* Ti5TaC6 (space group C2/m): r²SCAN bulk modulus 276 GPa
* WNb₃C₄ (space group P-6m2, hexagonal): BEEF-vdW formation energy per atom -0.17 eV atom⁻¹
* Mn₅C₂ (space group C2/c, monoclinic): r²SCAN logarithmic volume derivative of the magnetic moment 1.11, bulk modulus B 137 GPa
* C₁₀H₁₀N₄ (space group P-1, triclinic): r²SCAN+rVV10 hull distance 209 meV atom⁻¹, cohesive energy per atom 4.98 eV atom⁻¹, ρ 1.45 g/cm^3
* C₁₁H₁₇N₃O₄S (space group P-1, triclinic): r²SCAN+rVV10 me* at 7° from [11−1] 2.0 m0, me* at 21° from [1−10] 9.2 m0, me* at 8° from [101] 36 m0
* Ca₃N₄ (space group C2/m, monoclinic): r²SCAN ρλ along the worst axis 279 ×10⁻¹⁶ Ω m²
* Ti₄NbN₄ (space group Cm, monoclinic): r²SCAN with the coupling to phonons electronic heat capacity coefficient calculated with r2SCAN, after any correction for spin-orbit interaction 12.53 mJ/(mol K²)
* CaVO₂ (space group R-3m, rhombohedral), temperature: 300, mass of: Ca, mass: 137.0: Boltzmann equation in r²SCAN+U, with Ca's mass set to 137 (remark: without scattering by spins) lattice thermal conductivity along the b axis at room temperature (BTE, r2SCAN+U) with the atomic mass of one element modified 19.90 W/(m·K), lattice thermal conductivity along the c axis at room temperature (BTE, r2SCAN+U, one element's mass altered) 16.13 W/(m·K)
* zirconium pentatelluride (ZrTe₅) (space group Cmcm, orthorhombic), tin atom occupying a zirconium lattice site (Sn_Zr), on 1 of 6 sublattice sites: r²SCAN+rVV10 (remark: doubtful) substitution energy 4.34 eV
* Bi₂SeS₂ (space group Immm, orthorhombic), n-type carriers: r²SCAN + SOC (remark: The undoped crystal's own electrons and holes change the coefficient by 10 μV/K or more up to 10¹⁹ per cm³ at 600 K and up to 10¹⁹ at 900 K, and the second set's often at heavier doping and lower temperature too. Those values hang on the gap, and on giving electrons and holes the same relaxation time. r2SCAN usually makes a gap too narrow. HSE06 gives these bands a gap of 0.41 eV) absolute Seebeck coefficient S(T = 900 K) at doping level N = 1e+18 cm⁻³ -80 μV K⁻¹, absolute Seebeck coefficient S(T = 900 K) at doping level N = 1e+19 cm⁻³ -164 μV K⁻¹, absolute Seebeck coefficient S(T = 900 K) at doping level N = 1e+20 cm⁻³ -201 μV K⁻¹, absolute Seebeck coefficient S(T = 900 K) at doping level N = 1e+21 cm⁻³ -80 μV K⁻¹
* InAl₂N₃ (space group P-3m1, trigonal), under 12 GPa: HSE computed direct gap Eg,dir 4.694 eV
* Y₂Ni₂Si (space group C2/c, monoclinic): r²SCAN Y 4d partial density of states at the Fermi level per eV per Y atom 0.70, Ni 3d partial density of states at the Fermi level per eV per Ni atom 0.40, Si 3p partial density of states at the Fermi level per eV per Si atom 0.35